Computed values

r²SCAN gives tetragonal KCo2As2 in #139 a V/N of 19.1 Å³/atom.